DFT results

- Ni₄Sn₄TiZr₃ (space group P-43m, no. 215): DFT (PBE) average electron effective mass 0.61 m_0
- CdS (space group P6₃mc, no. 186), cell parameters taken from CdSe: r²SCAN+D3(BJ) average electron effective mass 0.14 m_0; vs observed: unstrained CdS (P63mc): electron mass 0.21 m_e (average weighted mass)
- zincblende BP, at 6 GPa: GLLB-SC average electron effective mass 0.31 m_0; vs observed: BP (zincblende, F-43m) at ambient pressure: electron mass 0.67 m_e (300 K)
- AcNaS₂ (space group R-3m, no. 166): r2SCAN meta-GGA average electron effective mass 0.61 m_0